compound	symmetry	case	theory	remark	result	experiment
BaRu2O6 (11-22) surface	No. 162	-	r²SCAN	-	surface energy γ 0.76 J/m2	-
LiPrSn	No. 186	-	r²SCAN	-	vibrational free energy at 50 K 31 meV/atom; vibrational free energy at 100 K 25 meV/atom; vibrational free energy at 200 K 3 meV/atom; vibrational free energy at 298 K -30 meV/atom; vibrational free energy at 600 K -174 meV/atom; vibrational free energy at 1000 K -424 meV/atom	-
titanium trisulfide	No. 63	under biaxial strain of -1.5% in the (010) plane	r²SCAN+D3(BJ)	without LO-TO splitting	ω_max(Γ) 569 1/cm	unstrained TiS3 (type B, P21/m): highest zone-centre phonon 559 cm⁻¹ (Ag diatomic stretching mode, Raman scattering)
DyFeGe2O7	No. 12	-	r²SCAN+U	-	iron electric field gradient (V_zz) -5.06 ×10²¹ V/m²; asymmetry parameter η of the Fe EFG tensor 0.46	-
La2Pt4NiGa3	No. 21	lead dopant on a gallium site (PbGa) (5-fold site), 1 out of 9	HSE	-	ΔE_sub 1.34 eV	-
MgZnTe2	No. 122	-	r²SCAN+rVV10	-	mean Mg on-site force constant 83 N/m; mean Zn on-site force constant 83 N/m; mean Te on-site force constant 109 N/m	-
V3Ru3Si2	No. 160	-	r²SCAN	-	density of states at the Fermi energy 0.42 per eV per atom	-
Sc6Rh5Ge	No. 71	-	r²SCAN	-	bulk modulus 137 GPa	-
orthorhombic zinc monoarsenide	-	-	r²SCAN	-	optical permittivity ε_opt 16.5; ionic dielectric constant ε_ion 6.53; refractive index 4.06; refractive index anisotropy (Δn) 0.362; optical reflectivity at photon energies below E_g 0.366; electronic polarizability α_e 7.77 Å³ per formula unit	-
C5H6N2O4	No. 2	-	r²SCAN+rVV10	-	N 2p orbital occupancy per atom 3.4; normalized first moment of the occupied N 2p projected density of states about the VBM -6.13 eV	-
NaIrF6	No. 148	ε_[1-100] = +1.5%, uniaxial	HSE	-	theoretical band gap 1.82 eV	-
Ca2Ga2Ge	No. 12	-	r²SCAN	-	mean atomic volume 22.9 A^3/atom	-
BaCaMgAsP	No. 36	vacancy on the arsenic sublattice (VAs), in the growth limit that most favours this defect	r²SCAN+rVV10 with HSE06 band edges	further charges may be stable	defect formation energy with E_F halfway between the VBM and CBM 0.66 eV	-
CuZr	No. 8	uniaxial strain ∥ [001]: -4.5%, transverse dimensions constant	SevenNet-l3i5 (machine-learned potential)	-	elastic strain energy 16.75 meV/atom; applied uniaxial stress (σ > 0 for tension) -7.166 GPa	-
ZrSnO3	No. 148	-	HSE	-	theoretical smallest direct band-gap energy E_g,dir 3.80 eV; theoretical fundamental gap including spin–orbit effects 2.92 eV; theoretical SOC-corrected minimum direct gap 3.71 eV	-
kesterite Ag2ZnSiSe4	-	hole-type charge carriers	HSE06 + spin-orbit coupling	-	(S²σ/τ)_max at T = 300 K 25 ×10¹⁰ W/(m K² s); (S²σ/τ)_max at T = 600 K 48 ×10¹⁰ W/(m K² s); (S²σ/τ)_max at T = 900 K 57 ×10¹⁰ W/(m K² s)	-